Calculated properties

According to DFT (PBEsol), cubic VRh2Ga (space group #225) (remark: other calculations of this phase find no net moment) has a net moment of 1.57 μB/formula unit. At the DFT (r2SCAN) level, MnHfF6 (space group P-1) shows a total magnetic moment of 0.00 μB per formula unit.